First-principles data

* monoclinic HfO2 (P21/c, No. 14), (S_O + In_Hf) complex: PBE0 (remark: a level of In_Hf–S_O may be missing) pairing energy for In_Hf^{-} + S_O^{4+} → (In_Hf-S_O)^{3+} (energy released on pairing) 1.75 eV, pairing energy for In_Hf^{-} + S_O^{2+} → (In_Hf-S_O)^{+} (energy released on pairing) 1.01 eV, pairing energy for In_Hf^{-} + S_O^{0} → (In_Hf-S_O)^{-} (energy released on pairing) 0.70 eV
* m-ZrO2, (Sc_Zr + Ge_Zr) complex: HSE06 hybrid DFT pairing energy for Ge_Zr^{0} + Sc_Zr^{0} → (Ge_Zr-Sc_Zr)^{0} (energy released on pairing) 0.47 eV, pairing energy for Ge_Zr^{0} + Sc_Zr^{-} → (Ge_Zr-Sc_Zr)^{-} (energy released on pairing) 0.10 eV, pairing energy for Ge_Zr^{2-} + Sc_Zr^{-} → (Ge_Zr-Sc_Zr)^{3-} (energy released on pairing) -0.19 eV
* bixbyite In2O3 (Ia-3), Ti on In's site next to a vacancy of In: HSE06 hybrid DFT (remark: the host may rearrange around Ti_In–v_In(+2); the host may rearrange around v_In(+1)) pairing energy for Ti_In^{+} + V_In^{+} → (Ti_In-V_In)^{2+} (energy released on pairing) 0.28 eV
* wurtzite GaN (P63mc, No. 186), (V_Ga + In_Ga) complex: HSE06 hybrid DFT (remark: In_Ga–v_Ga(+1) can rearrange into a lower defect; In_Ga–v_Ga can rearrange into a lower defect) pairing energy for Fermi energy at the valence band edge (energy released on pairing) -0.03 eV
* anatase TiO2, (N_O + Al_Ti) complex: r2SCAN meta-GGA pairing energy for Al_Ti^{-} + N_O^{5+} → (Al_Ti-N_O)^{4+} (energy released on pairing) 0.93 eV, pairing energy for Al_Ti^{-} + N_O^{2+} → (Al_Ti-N_O)^{+} (energy released on pairing) 0.60 eV, pairing energy for Al_Ti^{-} + N_O^{-} → (Al_Ti-N_O)^{2-} (energy released on pairing) -0.36 eV
* α-quartz SiO2 (P3221), vacancy of Si next to interstitial Li: PBE0 (remark: the host may rearrange around v_Si–Li_i(0)) pairing energy for V_Si^{-} + Li_i^{+} → (V_Si-Li_i)^{0} (energy released on pairing) 2.38 eV
* beta-Si3N4 (P63/m, No. 176), (O_i + C_Si) complex: PBE0 (remark: C_Si–O_i can rearrange into a lower defect; the host may rearrange around O_i(-2)) pairing energy for C_Si^{0} + O_i^{2-} → (C_Si-O_i)^{2-} (energy released on pairing) 1.16 eV
* sphalerite (ZnS), (V_Zn + V_S) complex: r2SCAN meta-GGA pairing energy for V_S^{2+} + V_Zn^{2-} → (V_S-V_Zn)^{0} (energy released on pairing) 2.35 eV, pairing energy for V_S^{0} + V_Zn^{2-} → (V_S-V_Zn)^{2-} (energy released on pairing) 0.99 eV
* InGaZnO4 (P2/m, No. 10), (Sn_Ga + F_O) complex, an ordered alloy: r2SCAN meta-GGA pairing energy for F_O^{+} + Sn_Ga^{+} → (F_O-Sn_Ga)^{2+} (energy released on pairing) -0.82 eV
* zinc-blende BN, (H_i + V_B) complex: HSE06 hybrid DFT (remark: v_B(-3) may not be converged) pairing energy for Fermi energy at the conduction band edge (energy released on pairing) 3.70 eV
* CuAu-I ordered InGaAs2 (P-4m2, No. 115), (C_As + Be_Ga) complex, an ordered alloy: HSE06 hybrid DFT pairing energy for Fermi energy at the valence band edge (energy released on pairing) -0.49 eV, pairing energy for Fermi energy at mid-gap (energy released on pairing) -0.49 eV, pairing energy for Fermi energy at the conduction band edge (energy released on pairing) -0.49 eV, pairing energy for neutral defects (energy released on pairing) -0.49 eV
* beta-Ga2O3, (H_i + F_O) complex: r2SCAN meta-GGA pairing energy for F_O^{+} + H_i^{+} → (F_O-H_i)^{2+} (energy released on pairing) -0.34 eV
* w-AlN, (Mg_Al + Ga_Al) complex: HSE06 hybrid DFT pairing energy for Ga_Al^{0} + Mg_Al^{0} → (Ga_Al-Mg_Al)^{0} (energy released on pairing) 0.02 eV, pairing energy for Ga_Al^{0} + Mg_Al^{-} → (Ga_Al-Mg_Al)^{-} (energy released on pairing) -0.02 eV
* α-CaF2, (Y_Ca + La_Ca) complex: r2SCAN meta-GGA pairing energy for La_Ca^{+} + Y_Ca^{+} → (La_Ca-Y_Ca)^{2+} (energy released on pairing) -0.53 eV, pairing energy for La_Ca^{0} + Y_Ca^{+} → (La_Ca-Y_Ca)^{+} (energy released on pairing) 0.17 eV
* zinc-blende GaSb (F-43m), Si on Sb's site next to interstitial H: HSE06 hybrid DFT pairing energy for Fermi energy at the valence band edge (energy released on pairing) 0.86 eV, pairing energy for Fermi energy at mid-gap (energy released on pairing) 0.86 eV, pairing energy for neutral defects (energy released on pairing) 1.61 eV
* HfZrO4 (Pc), Ga on Hf's site next to Sc on Hf's site, an ordered alloy: HSE06 hybrid DFT (remark: the host may rearrange around Ga_Hf–Sc_Hf(+1); a lower state of Ga_Hf–Sc_Hf(+1) may be missing; the host may rearrange around Ga_Hf(+1); the host may rearrange around Sc_Hf(+1)) pairing energy for Fermi level at the host's own trapped hole's level (energy released on pairing) 0.91 eV
* diamond (C), (P_C + Al_C) complex: HSE06 hybrid DFT pairing energy for Fermi energy at the valence band edge (energy released on pairing) -0.77 eV, pairing energy for Fermi energy at mid-gap (energy released on pairing) -0.60 eV, pairing energy for Fermi energy at the conduction band edge (energy released on pairing) -1.05 eV, pairing energy for neutral defects (energy released on pairing) 3.34 eV
* α-Al2O3, (V_Al + C_Al) complex: HSE06 hybrid DFT (remark: the host may rearrange around v_Al(+1); v_Al can rearrange into a lower defect) pairing energy for C_Al^{+} + V_Al^{+} → (C_Al-V_Al)^{2+} (energy released on pairing) 1.24 eV
* rutile SnO2 (P42/mnm, No. 136), (Ta_Sn + F_O) complex: PBE0 pairing energy for F_O^{+} + Ta_Sn^{+} → (F_O-Ta_Sn)^{2+} (energy released on pairing) -0.37 eV
* 4H-SiC (P63mc), N on C's site next to N on C's site: HSE06 hybrid DFT (remark: N_C–N_C(+1) may not be converged) pairing energy for N_C^{+} + N_C^{+} + e⁻ → (N_C-N_C)^{+} (energy released on pairing) -0.11 eV
* zinc-blende CdTe, (As_Te + Ag_Cd) complex: HSE06 hybrid DFT pairing energy for Ag_Cd^{0} + As_Te^{-} → (Ag_Cd-As_Te)^{-} (energy released on pairing) 0.27 eV, pairing energy for Ag_Cd^{-} + As_Te^{-} → (Ag_Cd-As_Te)^{2-} (energy released on pairing) -0.56 eV
* cubic BAs (F-43m, No. 216), (V_As + Si_As) complex: HSE06 hybrid DFT (remark: Si_As–v_As(-2) can rearrange into a lower defect; v_As(-1) can rearrange into a lower defect) pairing energy for Si_As^{-} + V_As^{-} → (Si_As-V_As)^{2-} (energy released on pairing) -0.41 eV
* molybdenite (MoS2) (P63/mmc, No. 194), (V_S + N_S) complex: HSE06 hybrid DFT pairing energy for N_S^{0} + V_S^{0} + h⁺ → (N_S-V_S)^{+} (energy released on pairing) 1.25 eV, pairing energy for N_S^{0} + V_S^{0} → (N_S-V_S)^{0} (energy released on pairing) 1.04 eV, pairing energy for N_S^{-} + V_S^{0} → (N_S-V_S)^{-} (energy released on pairing) 0.63 eV
* diamond-cubic Ge, (F_i + Ga_Ge) complex: HSE06 hybrid DFT pairing energy for Fermi energy at the valence band edge (energy released on pairing) 0.71 eV, pairing energy for Fermi energy at mid-gap (energy released on pairing) 0.20 eV, pairing energy for Fermi energy at the conduction band edge (energy released on pairing) -0.28 eV, pairing energy for neutral defects (energy released on pairing) 0.95 eV
* zinc-blende GaAs (F-43m), B on Ga's site next to Se on As's site: HSE06 hybrid DFT pairing energy for Fermi energy at the valence band edge (energy released on pairing) -0.24 eV, pairing energy for Fermi energy at mid-gap (energy released on pairing) -0.24 eV, pairing energy for Fermi energy at the conduction band edge (energy released on pairing) -0.24 eV, pairing energy for neutral defects (energy released on pairing) -0.24 eV
* MgO (Fm-3m, No. 225), (F_O + F_O) complex: HSE06 hybrid DFT pairing energy for F_O^{+} + F_O^{+} → (F_O-F_O)^{2+} (energy released on pairing) -0.45 eV, pairing energy for F_O^{+} + F_O^{+} + 2 e⁻ → (F_O-F_O)^{0} (energy released on pairing) 0.66 eV
* Si2N2O (Cmc21), C on N's site next to a vacancy of O: r2SCAN meta-GGA pairing energy for C_N^{0} + V_O^{2+} → (C_N-V_O)^{2+} (energy released on pairing) 0.05 eV, pairing energy for C_N^{0} + V_O^{+} → (C_N-V_O)^{+} (energy released on pairing) 0.96 eV, pairing energy for C_N^{0} + V_O^{0} → (C_N-V_O)^{0} (energy released on pairing) 0.23 eV, pairing energy for C_N^{-} + V_O^{0} → (C_N-V_O)^{-} (energy released on pairing) 0.23 eV, pairing energy for C_N^{-} + V_O^{-} → (C_N-V_O)^{2-} (energy released on pairing) -0.43 eV
* alpha-quartz GeO2, (H_i + H_i) complex: HSE06 hybrid DFT pairing energy for H_i^{+} + H_i^{+} → (H_i-H_i)^{2+} (energy released on pairing) -0.61 eV
* 2H-WS2, (Nb_W + N_S) complex: HSE06 hybrid DFT pairing energy for Fermi energy at the valence band edge (energy released on pairing) 0.20 eV, pairing energy for Fermi energy at mid-gap (energy released on pairing) -0.58 eV, pairing energy for Fermi energy at the conduction band edge (energy released on pairing) -0.62 eV, pairing energy for neutral defects (energy released on pairing) 0.20 eV
* diamond cubic Si (Fd-3m), B on Si's site next to interstitial H: HSE06 hybrid DFT pairing energy for B_Si^{-} + H_i^{+} → (B_Si-H_i)^{0} (energy released on pairing) 0.87 eV
* cubic Sc2O3 (Ia-3, No. 206), (N_O + N_O) complex: HSE06 hybrid DFT (remark: the host may rearrange around N_O–N_O(+4)) pairing energy for Fermi level at the host's own trapped hole's level (energy released on pairing) -1.74 eV
* cubic Y2O3 (Ia-3), Zr on Y's site next to interstitial H: HSE06 hybrid DFT pairing energy for Zr_Y^{+} + H_i^{+} → (Zr_Y-H_i)^{2+} (energy released on pairing) -0.26 eV, pairing energy for Zr_Y^{+} + H_i^{-} → (Zr_Y-H_i)^{0} (energy released on pairing) 0.29 eV, pairing energy for Zr_Y^{0} + H_i^{-} → (Zr_Y-H_i)^{-} (energy released on pairing) 0.14 eV, pairing energy for Zr_Y^{-} + H_i^{-} → (Zr_Y-H_i)^{2-} (energy released on pairing) -0.05 eV